Simulation summary

Q: What does r²SCAN+rVV10 give for BaPdS2 in Cmcm?
A: The rms displacement at 298 K (S, a) is 0.099 Å, the rms displacement at 298 K (S, b) is 0.106 Å and the rms displacement at 298 K (S, c) is 0.117 Å.

Task: estimate the r²SCAN+rVV10 result for Ba2GaBiO in P21/m.
Answer: rms displacement at 298 K (Bi, a) 0.104 Å, rms displacement at 298 K (Bi, b) 0.106 Å, rms displacement at 298 K (Bi, c) 0.115 Å, rms displacement at 298 K (O, a) 0.112 Å, rms displacement at 298 K (O, b) 0.113 Å and rms displacement at 298 K (O, c) 0.126 Å

Q: What does r²SCAN+rVV10 give for CaYAgSe3 in P21/m?
A: The rms displacement at 298 K (Ag, a) is 0.154 Å, the rms displacement at 298 K (Ag, b) is 0.122 Å, the rms displacement at 298 K (Ag, c) is 0.121 Å, the rms displacement at 298 K (Ca, a) is 0.110 Å, the rms displacement at 298 K (Ca, b) is 0.101 Å and the rms displacement at 298 K (Ca, c) is 0.138 Å.

Task: estimate the DFT (r2SCAN) result for orthorhombic AgGaS2.
Answer: rms displacement at 298 K (Ag, a) 0.174 Å, rms displacement at 298 K (Ag, b) 0.166 Å, rms displacement at 298 K (Ag, c) 0.154 Å, rms displacement at 298 K (Ga, a) 0.105 Å, rms displacement at 298 K (Ga, b) 0.104 Å and rms displacement at 298 K (Ga, c) 0.103 Å